{"formula": "Mg2Pd4Sn3", "sg": "C2/m", "xc": "r²SCAN", "formation energy per atom [eV per atom]": -0.59}
{"formula": "Ag3ZnF6", "sg": "P2_1/c", "xc": "r²SCAN", "largest local moment [μ_B]": 0.51, "magnetic polarization J [T]": 0.00, "min(E_non-FM) − EFM [meV per magnetic atom]": -3}
{"formula": "silver aluminium sulfide", "sg": "R-3m", "xc": "HSE06", "calculated minimum direct energy gap [eV]": 3.203, "observed": "AgAlS2 (chalcopyrite, I-42d): band gap = 3.13 eV"}
{"formula": "MgHf2O5", "sg": "Cmcm", "case": "at T = 600 K", "xc": "r²SCAN", "50% thermal conductivity accumulation frequency at 100 nm grain size [cm-1]": 73, "90% thermal conductivity accumulation frequency at 100 nm grain size [cm-1]": 347}